Computed values

* BiMgGaS4 (P4/nnc), (100) surface: r2SCAN+rVV10 surface IP 6.81 eV
* cubic F3TlZn (No. 221): r2SCAN static ε_r 19.1
* SiC (110) (F-43m) grown on KZnF3 (100): r2SCAN+rVV10 ideal work of separation 2.64 J m-2, shortest interatomic distance across the interface 1.65 Å, interfacial dipole energy 2.30 eV
* 2H-tungsten telluride, under uniaxial strain of +1.5% in the [11-20] direction, other dimensions fixed: r2SCAN+rVV10 average nearest-neighbor distance 2.725 Å, smallest first-neighbour distance of tellurium 2.725 Å, first-shell Te bond distance (max.) 2.735 Å
* TiAl3 (001) grown on AlInP2 (100) [zincblende (110)]: r2SCAN+rVV10 (remark: this method failed a lab check: work of separation) ideal work of separation 2.12 J m-2
* AgNbO3/KTaO3 on KTaO3(001): a dielectric-dependent hybrid+SOC valence band discontinuity ΔE_v (positive if higher in AgNbO3) 0.863 eV, theoretical band gap E_g of AgNbO3 2.241 eV, theoretical band gap E_g of KTaO3 3.775 eV
* tetragonal Fe3Ti2Zr (No. 123): r2SCAN site-resolved magnetic moment (Zr) -0.54 μ_B, site-resolved magnetic moment (Ti) -0.95 μ_B
* MgCu6In (P-6m2): HSE06 average volume per atom 13.9 Å³/atom
* ZnSiN2 (I-42d), +3% biaxial strain in the (110) plane: mBEEF strain-induced change in total energy 26.17 meV per atom, average in-plane stress (tensile positive) 12.52 GPa
* hexagonal CuGeHo3S7 (No. 173): r2SCAN K_0 68 GPa
* rhombohedral Ba3PbS6U (No. 167): r2SCAN+rVV10 principal component of the electric field gradient at the barium site 4.51 ×10²¹ V/m², barium electric field gradient (EFG) asymmetry parameter 0.60, Ba NQCC (absolute value) 25.7 MHz, Ba NQR frequency ν_NQR (highest line) 13.6 MHz, principal component of the electric field gradient at the lead site -19.1 ×10²¹ V/m², lead electric field gradient (EFG) asymmetry parameter 0.00
* GdCu5 (P6/mmm): r2SCAN theoretical band gap E_g 0.00 eV
* orthorhombic CaGePtZn2 (No. 44): r2SCAN unscreened Drude ħω_p 5.68 eV, minimum Drude plasma frequency over polarization directions 5.43 eV, energy of the lowest plasmon mode 14.13 eV, negative of the ratio of the real to the imaginary part of the permittivity at 633 nm 0.81, percentage of solar radiation absorbed by an opaque slab 35 %, VLT (10 nm film) 41 %
* monoclinic Ge2SSc6Te3 (No. 12): HSE06 theoretical band gap E_g 0.00 eV
* antiperovskite InLa3O: r2SCAN+rVV10 mean Bader charge on lanthanum atoms 1.09 e, mean Bader charge on indium atoms -1.80 e, mean Bader charge on oxygen atoms -1.48 e
* tetragonal AuBr3Cs perovskite (No. 139), at the r2SCAN+rVV10 geometry: HISS theoretical smallest direct gap 0.97 eV [experimental value: optical gap = 1.6 eV (distorted perovskite, optical reflectivity)]
* Cu2SiSe0.75S2.25 (No. 9), randomly substituted solid solution: r2SCAN average volume per atom 18.2 Å³/atom
* orthorhombic ordered Sn0.5Ge0.5O2 (No. 47), under uniaxial strain of +4.5% in the [100] direction, other dimensions fixed: MACE-MPA-0 (machine-learned potential) lowest optical phonon frequency at Γ (imaginary shown as negative) 90.01 cm⁻¹
* hexagonal BaMgOS (No. 186): PBEsol lowest optical phonon frequency at Γ (imaginary shown as negative) 52.12 cm⁻¹, mean clamped-ion dielectric constant 4.173, direction-averaged n(0) 2.043, optical anisotropy Δn (n_e − n_o) -0.097
* tetragonal Br4H2KRb (No. 97): r2SCAN+rVV10 mean Bader charge on rubidium atoms 0.84 e, mean Bader charge on potassium atoms 0.86 e, mean Bader charge on hydrogen atoms 0.29 e, mean Bader charge on bromine atoms -0.57 e
* trigonal AlGa4Zn7 (No. 164): r2SCAN resistivity–mean free path product along the worst axis 9.53 ×10⁻¹⁶ Ω m²
* rhombohedral vanadium diiodide (No. 166): r2SCAN+U+rVV10 Curie–Weiss θ 5.7 K [experimental value: VI2 (black): Curie-Weiss temperature = -140 K]
* amorphous Lu0.9Hf0.1O1.55 in contact with GaN: r2SCAN with hybrid band edges (remark: a learned potential made the glass) valence band discontinuity (barrier for holes from GaN into Lu0.9Hf0.1O1.55) 1.134 eV
* O0.6In0.4 glass, carbon substituting for oxygen: HSE06 (remark: this method failed its lab check; a learned potential made the glass; often metastable) standard deviation of the (-1/-2) charge transition level above the VBM across sites 0.31 eV